First-principles data

According to DFT (r2SCAN), Nb2O5 (P212121) (remark: signs depend on the cell's orientation) has a second-harmonic coefficient (d14) of 0.61 pm/V. At the r²SCAN+rVV10 level, C20H22N2O10S2Zn (C2/m) shows an electron density of states mass of 10 m_e, an effective density of conduction states at 300 K of 8.3e+20 per cm³, a distance to the next conduction band of 0.19 eV, a hole mass of 6.0 m_e, a hole density of states mass of 6.1 m_e and an effective density of valence states at 300 K of 3.8e+20 per cm³. According to r²SCAN+SOC, hexagonal Ta2N (P-31m) (uniaxial strain ε = -2.4% along [1-100]) (remark: doubtful) has an energy relative to the unstrained cell of 8.629 meV/atom. According to r²SCAN+rVV10, K2PdSe2 (Immm) has an elastic constant (C11) of 94.9 GPa, an elastic constant (C12) of 26.6 GPa, an elastic constant (C13) of 14.2 GPa, an elastic constant (C22) of 56.0 GPa, an elastic constant (C23) of 16.2 GPa and an elastic constant (C33) of 54.7 GPa.